Simulation summary

Calculations on monoclinic ClNTa (P2$_{1}$/m, No. 11) with r2SCAN+rVV10 yield a conventional cell volume of 206.4 Å³ and a number of formula units Z of 4. With CHGNet 0.3.0 (machine-learned potential), we obtain for orthorhombic-I HfO2 (Pbca) a cell volume (24 atoms) of 280.8 Å³ and a volume per atom of 11.70 Å³. With SevenNet-0 (machine-learned potential), we obtain for trigonal Hg$_{2}$SeTe (P3m1, No. 156) a cell volume of 136.0 Å³ and a number of formula units Z of 1. With r2SCAN, we obtain for tetragonal Mg$_{2}$Pd$_{5}$Sb$_{2}$ (P4/mmm, No. 123) a unit cell volume (Z = 1) of 167.6 Å³. With r2SCAN, we obtain for tetragonal LiMg$_{7}$P$_{2}$Sr$_{2}$ (P4/nmm, No. 129) a cell volume V of 545.8 Å³ and a number of atoms in the cell of 24. With PET-OMAD-S (machine-learned potential), we obtain for monoclinic GePt$_{8}$Si$_{7}$ (Cm, No. 8) a conventional cell volume (32 atoms) of 481.1 Å³. With r2SCAN, we obtain for rhombohedral Ca$_{2}$GePd$_{3}$ (R$\bar{3}$m, No. 166) a unit cell volume (hexagonal axes) of 336.2 Å³ and a number of formula units Z of 3. Calculations on orthorhombic Cd$_{2}$SeTe (Pmc2$_{1}$, No. 26) with Stillinger-Weber (force field) yield a volume of the conventional unit cell (8 atoms) of 245.7 Å³. Calculations on triclinic NbO$_{7}$PTi (P1, No. 1) with r2SCAN yield a cell volume V (Z = 2) of 228.4 Å³. Calculations on tetragonal CuO$_{6}$Sn$_{2}$Zn$_{3}$ (P4mm, No. 99) with r2SCAN+D3(BJ) yield a conventional cell volume (12 atoms) of 179.2 Å³ and a volume per atom of 14.94 Å³. With r2SCAN+rVV10, we obtain for PaCl4 (I41/amd) a unit cell volume of 525.8 Å³, a number of atoms in the cell of 20 and a volume per atom of 26.29 Å³. Calculations on hcp Zn (P63/mmc) with WC yield a conventional cell volume of 28.92 Å³, a number of atoms in the cell of 2 and a volume per atom of 14.46 Å³.